Simulation summary

According to SevenNet-0 (machine-learned potential), tetragonal HfTa$_2$Nb$_2$N$_5$ (I4mm, #107) has a unit cell volume (Z = 2) of 222.7 Å³. At the r²SCAN+rVV10 level, trigonal Li$_2$TiCl$_6$ (P$\bar{3}$1m, #162) shows a cell volume V of 179.1 Å³ and a number of atoms in the cell of 9. At the r²SCAN+rVV10 level, monoclinic CeCBr (C2/m, #12) shows a cell volume V (Z = 4) of 283.3 Å³. According to r²SCAN, D022-TiGa3 (I4/mmm) has a cell volume of 123.5 Å³, a number of formula units Z of 2 and a volume per atom of 15.44 Å³. According to r²SCAN, rhombohedral NbWCuAl$_3$ (R3m, #160) has a unit cell volume (hexagonal axes, 18 atoms) of 259.4 Å³. At the r²SCAN+rVV10 level, monoclinic TiMnTe$_4$ (C2/m, #12) shows a unit-cell volume of 326.6 Å³, a number of formula units Z of 2 and a volume per atom of 27.22 Å³. According to r²SCAN, hexagonal ThFeCo$_4$ (P$\bar{6}$m2, #187) has a volume of the unit cell (6 atoms) of 86.64 Å³ and a volume per atom of 14.44 Å³. At the PBEsol level, orthorhombic TaW$_2$ (Fmmm, #69) shows a unit cell volume (12 atoms) of 194.9 Å³. According to PBEsol, cubic Al$_4$AsN$_3$ (P$\bar{4}$3m, #215) has a cell volume of 105.4 Å³ and a number of formula units Z of 1. According to LDA, Si4Ge3Sn (Pm) has a unit cell volume of 179.1 Å³ and a number of formula units Z of 1. According to r²SCAN, LaReOs3As12 (R-3) has a unit-cell volume (hexagonal axes, 51 atoms) of 957.8 Å³. At the r²SCAN+D3 level, orthorhombic CoB (Pnma, #62) shows a cell volume V of 59.76 Å³ and a number of formula units Z of 4. At the r²SCAN level, orthorhombic ordered Ba$_{0.5}$Sr$_{0.5}$Al$_2$S$_2$Se$_2$ (C222, #21) shows a volume of the conventional unit cell of 743.6 Å³ and a number of atoms in the cell of 28. At the PBE level, cubic MgCdIn$_4$O$_8$ (F$\bar{4}$3m, #216) shows a unit-cell volume of 778.7 Å³ and a number of formula units Z of 4. According to PBE, cubic ordered Ba$_{0.5}$Ca$_{0.5}$Zr$_{0.5}$Ti$_{0.5}$O$_3$ (F$\bar{4}$3m, #216) has a volume of the conventional unit cell (40 atoms) of 538.4 Å³ and a volume per atom of 13.46 Å³. According to r²SCAN, monoclinic LaGe$_2$O$_5$F (Cm, #8) has a conventional cell volume (18 atoms) of 226.1 Å³ and a volume per atom of 12.56 Å³.